Task: estimate the DFT (r2SCAN) result for the (10-11) surface of Cs2RbK6P3 in P-3m1 (remark: may be polar).
Answer: γ_surf 0.40 J m⁻²